Simulation summary

r²SCAN+rVV10 run on monoclinic potassium magnesium hafnium telluride K2MgHfTe4 [P2/m] finished: E_hull = 4 meV atom⁻¹, E_coh = 3.68 eV atom⁻¹, crystallographic density D_x = 5.14 g/cm^3, formation energy E_f calculated with spin–orbit coupling (SOC) = -1.131 eV atom⁻¹
r2SCAN run on orthorhombic Ho-Ni-Al compound HoNiAl2 (001) surface [Cmcm], top layer Al, then HoNi finished: surface energy σ = 1.9 J m⁻²
r²SCAN+rVV10 run on orthorhombic barium palladium phosphide BaPdP2 [Amm2] finished: unscreened plasma energy of the conduction electrons = 3.35 eV, smallest eigenvalue of the unscreened plasma frequency tensor = 1.76 eV, energy of the lowest-lying plasmon = 1.18 eV, extent of the optically clear region above the plasmon energy = 0.00 eV, absorptance averaged over the solar spectrum in the opaque limit = 64 %, VLT (10 nm film) = 43 %
r2SCAN run on tetragonal ytterbium nickel germanide Yb5Ni4Ge10 [P4/mbm] finished: NN Ni–Ge separation = 2.34 Å, NN Yb–Ge separation = 2.87 Å
r2SCAN run on Ti3Au2C2 [R-3m] finished: shear modulus = 78 GPa, tensile modulus = 204 GPa
HSE06 run on wurtzite-kesterite silver zinc tin sulfide finished: computed energy band gap = 1.8 eV
r²SCAN+rVV10 run on silver(111) [Fm-3m]/iron diselenide (001) [Pnnm] stack, fit 3 (remark: this method failed a lab check: work of separation) finished: work of interfacial separation = 1.37 J m⁻²
r2SCAN run on tetragonal calcium copper zinc germanide Ca2Cu4ZnGe3 [P-4m2] finished: imaginary dielectric function ε_2 (interband only) at 3 eV = 7.0, imaginary dielectric function ε_2 (interband only) at 5 eV = 7.3
r2SCAN run on tetragonal zirconium tin telluride ZrSnTe [P4/nmm] finished: T_c using a Morel–Anderson pseudopotential μ* of 0.10 = 0.00 K, T_c using a Morel–Anderson pseudopotential μ* of 0.16 = 0.00 K
r2SCAN run on tetragonal Ca-Mg-Pd compound CaMg3Pd4 [P4/mmm] finished: atomic volume = 17 Å3/atom
r²SCAN+D3(BJ) run on rhombohedral lanthanum lutetium aluminum oxide La2LuAlO6 [R-3] (remark: doubtful) finished: electron band mass = 3.43 m₀
HSE06 run on tetragonal Hf-Ti-Nb-Sn compound HfTiNbSn [P4mm] finished: bulk modulus B_0 = 132 GPa